{"compound": "Au₂SiS₃", "space_group": "Pnnm", "method": "r²SCAN+rVV10", "in-plane electron mass [m_0]": 0.82, "electron effective mass mn* (density of states) [m_0]": 1.2, "effective conduction band density of states (300 K) [per cm³]": 3.1e+19, "energy of the next conduction band above the lowest one [eV]": 0.31, "effective mass of holes [m_0]": 0.78, "hole effective mass parallel to the layers [m_0]": 0.84}
{"compound": "C₄H₆ClN₃Zn", "space_group": "P2₁/c", "method": "r²SCAN+rVV10", "in-plane electron mass [m_0]": 3.7, "electron effective mass mn* (density of states) [m_0]": 4.0, "effective conduction band density of states (300 K) [per cm³]": 2e+20, "energy of the next conduction band above the lowest one [eV]": 0.00, "effective mass of holes [m_0]": 13, "hole effective mass parallel to the layers [m_0]": 9.2}
{"compound": "tin(II) metaphosphate", "space_group": "P2₁/c", "method": "r²SCAN+rVV10", "in-plane electron mass [m_0]": 1.7, "electron effective mass mn* (density of states) [m_0]": 2.6, "effective conduction band density of states (300 K) [per cm³]": 1e+20, "energy of the next conduction band above the lowest one [eV]": 0.00, "effective mass of holes [m_0]": 5.0, "hole effective mass parallel to the layers [m_0]": 4.3}
{"compound": "HgH₂S", "space_group": "C2/m", "method": "r²SCAN+rVV10", "in-plane electron mass [m_0]": 0.21, "electron effective mass mn* (density of states) [m_0]": 0.48, "effective conduction band density of states (300 K) [per cm³]": 8.3e+18, "energy of the next conduction band above the lowest one [eV]": 0.60, "effective mass of holes [m_0]": 0.93, "hole effective mass parallel to the layers [m_0]": 0.88}
{"compound": "NaAuBr₄·2H₂O", "space_group": "Pnma", "method": "r²SCAN+rVV10", "in-plane electron mass [m_0]": 1.1, "electron effective mass mn* (density of states) [m_0]": 1.7, "effective conduction band density of states (300 K) [per cm³]": 5.4e+19, "energy of the next conduction band above the lowest one [eV]": 0.00, "effective mass of holes [m_0]": 4.0, "hole effective mass parallel to the layers [m_0]": 2.7}
{"compound": "Li(NH3)Cl", "space_group": "Cmc21", "method": "r²SCAN+rVV10", "in-plane electron mass [m_0]": 0.53, "electron effective mass mn* (density of states) [m_0]": 0.51, "effective conduction band density of states (300 K) [per cm³]": 9.1e+18, "energy of the next conduction band above the lowest one [eV]": 1.57, "effective mass of holes [m_0]": 2.3, "hole effective mass parallel to the layers [m_0]": 2.6}
{"compound": "P₂TeS₈", "space_group": "C2/m", "method": "r²SCAN+rVV10", "in-plane electron mass [m_0]": 0.14, "electron effective mass mn* (density of states) [m_0]": 1.5, "effective conduction band density of states (300 K) [per cm³]": 4.4e+19, "energy of the next conduction band above the lowest one [eV]": 0.44, "effective mass of holes [m_0]": 2.7, "hole effective mass parallel to the layers [m_0]": 2.0}